Simulation summary

CaFe₅Si₃ (Cmcm, #63)
functional: r²SCAN
principal EFG component V_zz at the Ca site: 0.65 ×10²¹ V/m²
Ca-site field-gradient asymmetry parameter: 0.03
magnitude of the Ca quadrupole coupling constant: 0.640 MHz
highest nuclear quadrupole resonance frequency of calcium: 0.137 MHz

RuCuAl (Cmmm, #65)
functional: r²SCAN
principal EFG component V_zz at the Ru site: -2.49 ×10²¹ V/m²
Ru-site field-gradient asymmetry parameter: 0.49
magnitude of the Ru quadrupole coupling constant: 27.7 MHz
highest nuclear quadrupole resonance frequency of ruthenium: 7.98 MHz
principal EFG component V_zz at the Al site: -1.41 ×10²¹ V/m²
Al-site field-gradient asymmetry parameter: 0.95

ordered Hf₀.₇₅Ti₀.₂₅C (Cmmm, #65)
functional: r²SCAN
principal EFG component V_zz at the Ti site: -0.43 ×10²¹ V/m²
Ti-site field-gradient asymmetry parameter: 0.86
magnitude of the Ti quadrupole coupling constant: 2.59 MHz
highest nuclear quadrupole resonance frequency of titanium: 0.510 MHz

Sr2AlUS6 (P21/c)
functional: r²SCAN
principal EFG component V_zz at the Sr site: -2.62 ×10²¹ V/m²
Sr-site field-gradient asymmetry parameter: 0.29
magnitude of the Sr quadrupole coupling constant: 19.3 MHz
highest nuclear quadrupole resonance frequency of strontium: 3.20 MHz
principal EFG component V_zz at the Al site: 0.47 ×10²¹ V/m²
Al-site field-gradient asymmetry parameter: 0.46

strontium zinc oxysulfide (P2₁2₁2₁, #19)
functional: r²SCAN
principal EFG component V_zz at the Sr site: -6.55 ×10²¹ V/m²
Sr-site field-gradient asymmetry parameter: 0.29
magnitude of the Sr quadrupole coupling constant: 48.3 MHz
highest nuclear quadrupole resonance frequency of strontium: 8.00 MHz
principal EFG component V_zz at the Zn site: -3.56 ×10²¹ V/m²
Zn-site field-gradient asymmetry parameter: 0.70

Hf₄Co₂Al₅ (P2/m, #10)
functional: r²SCAN
principal EFG component V_zz at the Co site: 8.00 ×10²¹ V/m²
Co-site field-gradient asymmetry parameter: 0.37
magnitude of the Co quadrupole coupling constant: 81.2 MHz
highest nuclear quadrupole resonance frequency of cobalt: 17.2 MHz

KFe₃(HAsO₄)₂(AsO₄)₂ (C2/c, #15)
functional: r2SCAN+U
principal EFG component V_zz at the K site: 1.96 ×10²¹ V/m²
K-site field-gradient asymmetry parameter: 0.29
magnitude of the K quadrupole coupling constant: 2.85 MHz
highest nuclear quadrupole resonance frequency of potassium: 1.45 MHz
principal EFG component V_zz at the H site: 3.69 ×10²¹ V/m²
H-site field-gradient asymmetry parameter: 0.08

Ba₂Sr₄Ca₃ (Fmmm, #69)
functional: r²SCAN
principal EFG component V_zz at the Ba site: 1.70 ×10²¹ V/m²
Ba-site field-gradient asymmetry parameter: 0.60
magnitude of the Ba quadrupole coupling constant: 9.71 MHz
highest nuclear quadrupole resonance frequency of barium: 5.14 MHz
principal EFG component V_zz at the Sr site: 1.66 ×10²¹ V/m²
Sr-site field-gradient asymmetry parameter: 0.39

Ag6ZnSb (P4/mmm)
functional: r²SCAN
principal EFG component V_zz at the Zn site: -1.48 ×10²¹ V/m²
Zn-site field-gradient asymmetry parameter: 0.00
magnitude of the Zn quadrupole coupling constant: 4.37 MHz
highest nuclear quadrupole resonance frequency of zinc: 1.31 MHz
principal EFG component V_zz at the Sb site: -8.95 ×10²¹ V/m²
Sb-site field-gradient asymmetry parameter: 0.00

K₂LiNbO₄ (C2/m, #12)
functional: r²SCAN
principal EFG component V_zz at the Li site: 0.12 ×10²¹ V/m²
Li-site field-gradient asymmetry parameter: 0.35
magnitude of the Li quadrupole coupling constant: 0.117 MHz
highest nuclear quadrupole resonance frequency of lithium: 0.059 MHz
principal EFG component V_zz at the Nb site: -4.94 ×10²¹ V/m²
Nb-site field-gradient asymmetry parameter: 0.07

Ge3As2Se6 (R-3m)
functional: r2SCAN+rVV10
principal EFG component V_zz at the As site: -1.98 ×10²¹ V/m²
As-site field-gradient asymmetry parameter: 0.00
magnitude of the As quadrupole coupling constant: 14.9 MHz
highest nuclear quadrupole resonance frequency of arsenic: 7.44 MHz

C₁₆H₁₂N₄O₄Zn (C2/c, #15)
functional: r2SCAN+rVV10
principal EFG component V_zz at the Zn site: 1.57 ×10²¹ V/m²
Zn-site field-gradient asymmetry parameter: 0.76
magnitude of the Zn quadrupole coupling constant: 4.64 MHz
highest nuclear quadrupole resonance frequency of zinc: 1.28 MHz